Computed values

## Y2MnPdC (No. 123)
r2SCAN results
imaginary part of the interband dielectric function at 0.5 eV: 36
imaginary part of the interband dielectric function at 0.75 eV: 29
imaginary part of the interband dielectric function at 1 eV: 22
imaginary part of the interband dielectric function at 1.25 eV: 26
imaginary part of the interband dielectric function at 1.5 eV: 17
imaginary part of the interband dielectric function at 2 eV: 11

## Zr5ZnSb2 (No. 140)
r2SCAN results
imaginary part of the interband dielectric function at 3 eV: 10
imaginary part of the interband dielectric function at 5 eV: 8.8

## Pd14AgSb (P4/mmm)
r2SCAN results
imaginary part of the interband dielectric function at 3 eV: 9.9
imaginary part of the interband dielectric function at 5 eV: 5.4

## PtAu5 (No. 65)
r2SCAN results
imaginary part of the interband dielectric function at 3 eV: 7.9
imaginary part of the interband dielectric function at 5 eV: 5.6

## rubidium tetrachlorochromate(II) (No. 139)
r2SCAN+U+rVV10 results
imaginary part of the interband dielectric function at 0.5 eV: 1.0
imaginary part of the interband dielectric function at 0.75 eV: 2.0
imaginary part of the interband dielectric function at 1 eV: 1.9
imaginary part of the interband dielectric function at 1.25 eV: 0.93
imaginary part of the interband dielectric function at 1.5 eV: 0.43
imaginary part of the interband dielectric function at 2 eV: 0.01

## RhPdCuGe (No. 216)
r2SCAN results
imaginary part of the interband dielectric function at 3 eV: 9.0
imaginary part of the interband dielectric function at 5 eV: 5.0

## YRhSi (No. 129)
r2SCAN results
imaginary part of the interband dielectric function at 0.5 eV: 38
imaginary part of the interband dielectric function at 0.75 eV: 33
imaginary part of the interband dielectric function at 1 eV: 35
imaginary part of the interband dielectric function at 1.25 eV: 27
imaginary part of the interband dielectric function at 1.5 eV: 22
imaginary part of the interband dielectric function at 2 eV: 16

## WCoRu2 (No. 123)
r2SCAN results
imaginary part of the interband dielectric function at 3 eV: 31
imaginary part of the interband dielectric function at 5 eV: 11

## chromium disulfide (No. 164)
r2SCAN+rVV10 results
imaginary part of the interband dielectric function at 3 eV: 11
imaginary part of the interband dielectric function at 5 eV: 8.3

## Ni7GaB2 (No. 139)
r2SCAN results
imaginary part of the interband dielectric function at 0.5 eV: 71
imaginary part of the interband dielectric function at 0.75 eV: 74
imaginary part of the interband dielectric function at 1 eV: 53
imaginary part of the interband dielectric function at 1.25 eV: 38
imaginary part of the interband dielectric function at 1.5 eV: 33
imaginary part of the interband dielectric function at 2 eV: 21

## CaAl (No. 139)
r2SCAN results
imaginary part of the interband dielectric function at 3 eV: 8.0
imaginary part of the interband dielectric function at 5 eV: 4.6

## Ba2Pd6InBi (C2/m)
r2SCAN results
imaginary part of the interband dielectric function at 3 eV: 8.7
imaginary part of the interband dielectric function at 5 eV: 4.3

## YRu2Zn2B (P4/mmm)
r2SCAN results
imaginary part of the interband dielectric function at 3 eV: 12
imaginary part of the interband dielectric function at 5 eV: 5.3

## Y3Pt2Sn3 (No. 189)
r2SCAN results
imaginary part of the interband dielectric function at 0.5 eV: 54
imaginary part of the interband dielectric function at 0.75 eV: 76
imaginary part of the interband dielectric function at 1 eV: 42
imaginary part of the interband dielectric function at 1.25 eV: 21
imaginary part of the interband dielectric function at 1.5 eV: 21
imaginary part of the interband dielectric function at 2 eV: 17

## ZrGa2Al6 (No. 12)
r2SCAN results
imaginary part of the interband dielectric function at 0.5 eV: 100
imaginary part of the interband dielectric function at 0.75 eV: 80
imaginary part of the interband dielectric function at 1 eV: 64
imaginary part of the interband dielectric function at 1.25 eV: 58
imaginary part of the interband dielectric function at 1.5 eV: 56
imaginary part of the interband dielectric function at 2 eV: 48

## Ba2Sb2Te (No. 139)
r2SCAN+rVV10 results
imaginary part of the interband dielectric function at 3 eV: 5.7
imaginary part of the interband dielectric function at 5 eV: 9.5